Computed values

Calculations on Y3ReO7 (C2221) with r2SCAN yield a c-axis hole mass mh,c of 1.8 m_0, a hole effective mass along b of 5.5 m_0 and a hole eff. mass (a direction) of 10 m_0.

Calculations on K3ScS3 (C2/m, monoclinic) with r²SCAN+rVV10 yield a m*h (11° off [101]) of 3.9 m_0, a hole effective mass along b of 7.1 m_0 and a m*h (18° off [10−1]) of 29 m_0.

With r²SCAN+U, we obtain for BaNiPuO6 (P21/c) a hole effective mass along b of 5.2 m_0, a m*h (31° off [10−1]) of 23 m_0 and a m*h (12° off [101]) of 26 m_0.

Calculations on Cs2NbAtBr5 (Fmm2, orthorhombic) with r²SCAN+rVV10 yield a c-axis hole mass mh,c of 8.4 m_0, a hole effective mass along b of 8.4 m_0 and a hole eff. mass (a direction) of 46 m_0.

With r²SCAN+rVV10, we obtain for Na2CaMgSb2 (Pmc21, orthorhombic) a c-axis hole mass mh,c of 0.18 m_0, a hole effective mass along b of 0.82 m_0 and a hole eff. mass (a direction) of 1.7 m_0.

With r²SCAN+rVV10, we obtain for Cs(NH3)2NH2 (C2221) a hole effective mass along b of 2.5 m_0, a c-axis hole mass mh,c of 12 m_0 and a hole eff. mass (a direction) of 12 m_0.

Calculations on RbLiTeCl6 (P312, trigonal) with r²SCAN+rVV10 yield a basal-plane hole effective mass of 25 m_0 and a c-axis hole mass mh,c of 31 m_0.

With r²SCAN+rVV10, we obtain for C4H9NO (P21/c, monoclinic) a hole effective mass along b of 17 m_0 and a mh* (4° from a) of 22 m_0.

With r2SCAN, we obtain for Ruddlesden–Popper SrDy2Al2O7 a basal-plane hole effective mass of 2.4 m_0 and a c-axis hole mass mh,c of 0.88 m_0.

Calculations on Rb6I5Br (C2/m, monoclinic) with r²SCAN+rVV10 yield a hole effective mass along b of 3.0 m_0, a mh* (4° from a) of 3.0 m_0 and a valence-band hole effective mass at an angle of 4° to the reciprocal axis c* of 3.2 m_0.

With r²SCAN+U, we obtain for CoFe3(PO4)4 (Pm, monoclinic) a c-axis hole mass mh,c of 3.9 m_0 and a hole effective mass along b of 5.3 m_0.

Calculations on Mg3(PO4)2 (P-1, triclinic) with r2SCAN yield a m*h (6° off [10−1]) of 17 m_0 and a hole effective mass at 10° from the normal to the ac plane of 34 m_0.

Calculations on AgAuC4S4O12F12 (C2/c) with r²SCAN+rVV10 yield a hole effective mass along b of 3.8 m_0 and a c-axis hole mass mh,c of 23 m_0.

With r2SCAN, we obtain for LuOF (P21/c, monoclinic) a c-axis hole mass mh,c of 1.4 m_0 and a hole effective mass along b of 1.5 m_0.

With r2SCAN, we obtain for KGaCr2O8 (P-3, trigonal) a basal-plane hole effective mass of 4.0 m_0 and a c-axis hole mass mh,c of 3.3 m_0.

With r2SCAN, we obtain for LiAc4PtO8 (Cmmm, orthorhombic) a hole eff. mass (a direction) of 15 m_0 and a hole effective mass along b of 16 m_0.

With r2SCAN, we obtain for K2H(BH4) (Imm2) a c-axis hole mass mh,c of 3.0 m_0, a hole effective mass along b of 3.4 m_0 and a hole eff. mass (a direction) of 5.0 m_0.

Calculations on BiGaS3 (Ama2, orthorhombic) with r²SCAN+rVV10 yield a hole eff. mass (a direction) of 0.69 m_0, a hole effective mass along b of 2.1 m_0 and a c-axis hole mass mh,c of 3.0 m_0.

Calculations on ZrRuI6 (P31m) with r²SCAN+rVV10 yield a basal-plane hole effective mass of 6.6 m_0 and a c-axis hole mass mh,c of 17 m_0.

Calculations on K4Ta2O7 (C2/m) with r2SCAN yield a hole effective mass along b of 4.8 m_0, an effective mass of holes normal to the (100) plane of 5.9 m_0 and a c-axis hole mass mh,c of 10 m_0.

Calculations on Na4ErY3Se8 (R-3m, rhombohedral) with r²SCAN+rVV10 yield a basal-plane hole effective mass of 0.57 m_0 and a c-axis hole mass mh,c of 2.7 m_0.

Calculations on Rb2NpPu2S6 (C2/m, monoclinic) with r²SCAN+rVV10 yield a hole effective mass along b of 33 m_0 and a hole eff. mass (a direction) of 35 m_0.

With r²SCAN+U, we obtain for Ca2TiWO6 (P-1, triclinic) a valence-band hole effective mass at an angle of 3° to the reciprocal axis c* of 1.9 m_0, a m*h (3° off [110]) of 4.0 m_0 and a m*h (4° off [1−10]) of 12 m_0.

Calculations on Na2Pb2USe6 (C2/m, monoclinic) with r²SCAN+rVV10 yield a hole effective mass along b of 0.50 m_0, a hole effective mass at 4° from the a* axis of 0.77 m_0 and a hole mass 4° off the c-axis of 4.7 m_0.